Computed values

Hf4CdC2As in No. 187 / SevenNet-0 (machine-learned potential) / unit cell volume 135.7 Å³ / number of formula units Z 1
orthorhombic manganese orthovanadate / r2SCAN+U / unit cell volume 618.8 Å³ / number of atoms in the cell 52 / volume per atom 11.90 Å³
PdPt2S3 in No. 36 / DFT (PBE) / unit cell volume 440.7 Å³ / number of formula units Z 4
Al2Re in No. 164 / RPBE / unit cell volume 44.27 Å³ / number of formula units Z 1 / volume per atom 14.76 Å³
PbSn2S3 in No. 164 / r2SCAN meta-GGA / unit cell volume (Z = 1) 151.5 Å³
ScMnAl5 in P4/mmm / r2SCAN meta-GGA / unit cell volume (Z = 1) 118.4 Å³ / volume per atom 16.91 Å³
BaSrTe2 in P4/mmm / DFT (PBEsol) / unit cell volume 156.9 Å³ / number of formula units Z 1
Ba2Pt2Sn in Immm / r2SCAN meta-GGA / unit cell volume (Z = 2) 276.0 Å³ / volume per atom 27.60 Å³
Ti4Fe2PdPtSb4 in No. 82 / DFT (PBEsol) / unit cell volume 429.7 Å³ / number of formula units Z 2
lithium orthotantalate in No. 139 / DFT (PBE) / unit cell volume 148.2 Å³ / number of atoms in the cell 16 / volume per atom 9.263 Å³
Ti2PtSi2 in No. 12 / HSE06 hybrid DFT / unit cell volume 148.1 Å³ / number of formula units Z 2 / volume per atom 14.81 Å³
RhMoCl6 in No. 13 / r2SCAN+rVV10 / unit cell volume 361.4 Å³ / number of atoms in the cell 16 / volume per atom 22.59 Å³
Mn4Rh4Bi3Sb in P-43m / HSE06 hybrid DFT / unit cell volume (12 atoms) 242.9 Å³
SrAgZn2Sn in No. 44 / DFT (PBEsol) / unit cell volume (Z = 2) 219.8 Å³ / volume per atom 21.98 Å³
ZrPd2Al5 in No. 139 / r2SCAN meta-GGA / unit cell volume (16 atoms) 252.4 Å³
monoclinic cupric oxide / DFT (PBEsol) (remark: doubtful: it relaxed to a cell whose proportions differ from the given one's by over 8%) / unit cell volume 85.66 Å³ / number of formula units Z 4 / volume per atom 10.71 Å³